Calculated properties

monoclinic InGaTlSb3 (Cc) / DFT-PBEsol / enthalpy of formation: 0.0 eV/atom
CuSn2Zn3O6 (P4mm) / HSE06+D3(BJ) (remark: doubtful: it includes the strain energy of another functional's geometry) / enthalpy of formation: -1.0 eV/atom
BaMg2AgSi (I4mm) / mBEEF (remark: doubtful: it includes the strain energy of another functional's geometry) / enthalpy of formation: -0.3 eV/atom
rhombohedral rhodium(III) sulfide (R-3c) / DFT-r2SCAN / enthalpy of formation: -0.6 eV/atom [measured: Rh2S3 (orthorhombic, Pbcn): formation enthalpy -243 kJ/mol (298 K)]
NaPaOS2 (Cmcm) / DFT-r2SCAN / enthalpy of formation: -2.3 eV/atom
tetragonal Zr4FeGa (P4/mcc) / DFT-PBEsol / enthalpy of formation: -0.3 eV/atom
Hf2NiGa3 (R-3m) / DFT-PBEsol / enthalpy of formation: -0.5 eV/atom
rhombohedral Y8C3O (R-3m) / r2SCAN+rVV10 / enthalpy of formation: -0.9 eV/atom